Simulation summary

With r²SCAN, we obtain for K2ZnS2 [#72] a total magnetic moment of 0.00 μB per formula unit. With r²SCAN+rVV10, we obtain for Ba6RhS2I3 [C2/m] a total magnetic moment of 1.82 μB per formula unit. With r²SCAN, we obtain for LaBe2H7 [R-3] a total magnetic moment of 0.00 μB per formula unit. Calculations on Ga3Se [#166] with r²SCAN+rVV10 yield a total magnetic moment of 0.00 μB per formula unit. With r²SCAN+rVV10, we obtain for Bi2Te3-type indium(III) telluride a total magnetic moment of 0.00 μB per formula unit. With r²SCAN+rVV10, we obtain for Ca3Hf2O7 [#68] a total magnetic moment of 0.00 μB per formula unit. With PBE+U, we obtain for spinel magnesium manganite [#141] a total magnetic moment of 0.00 μB per formula unit. With r²SCAN+rVV10, we obtain for PdPtSnO6 [#146] a total magnetic moment of 0.00 μB per formula unit. With r²SCAN0, we obtain for CdMn2O4 [I41/a] (remark: not the ground state) a total magnetic moment of 8.00 μB per formula unit. Calculations on Ti2RhB2 [Pbam] with r²SCAN yield a total magnetic moment of 0.00 μB per formula unit. With r²SCAN, we obtain for MoV3Se8 [#12] (remark: another spin order may be lower) a total magnetic moment of 4.65 μB per formula unit. Calculations on TiFeCoSi [#216] with vdW-DF (remark: other calculations of this phase find no net moment) yield a total magnetic moment of 1.0 μB per formula unit. Calculations on EuB2S4 [P21/c] with r²SCAN (remark: the magnetic order is undecided) yield a total magnetic moment of 7.0 μB per formula unit. With r²SCAN, we obtain for Sc3FeAu2 [#123] a total magnetic moment of 0.00 μB per formula unit. With r²SCAN, we obtain for Y2MgTe2Br4 [#12] a total magnetic moment of 0.00 μB per formula unit. With r²SCAN, we obtain for CsBrCl [#139] a total magnetic moment of 0.00 μB per formula unit. Calculations on CuCrTe2 [R-3m] with GGA-PBEsol (remark: another spin order may be lower) yield a total magnetic moment of 3.01 μB per formula unit. With HSE, we obtain for GdV2O4 [#141] a total magnetic moment of 0.00 μB per formula unit. Calculations on EuB6 [Pm-3m] with r²SCAN+rVV10 yield a total magnetic moment of 6.83 μB per formula unit. Calculations on K4AlGe [#129] with r²SCAN yield a total magnetic moment of 0.00 μB per formula unit. With r²SCAN, we obtain for W2O5 [P-1] a total magnetic moment of 0.00 μB per formula unit. With r²SCAN, we obtain for MgPd2 [#62] a total magnetic moment of 0.00 μB per formula unit. With HSE12s, we obtain for VMo2O8 [#164] (remark: another spin order may be lower) a total magnetic moment of 1.00 μB per formula unit. With r²SCAN, we obtain for ThRe2Ge2 [#139] a total magnetic moment of 0.00 μB per formula unit.